Calculated properties

Q: What does GGA-PBEsol give for the (001) surface of MgAu6Zn5 (Immm) (t_film = 19.7 Å)?
A: The work function φ is 4.91 eV.

Q: What does r2SCAN meta-GGA give for the (001) surface of Fe5Ga (Cmmm) (Fe2Ga-terminated, with 3 Fe beneath)?
A: The work function φ is 3.99 eV.